Ga4O7Sn in Pmn2_1; r2SCAN; M_tot per f.u. 0.00 Bohr magnetons
Ge3Sc4 in I-43d; r2SCAN+rVV10; net magnetisation 0.00 μB per formula unit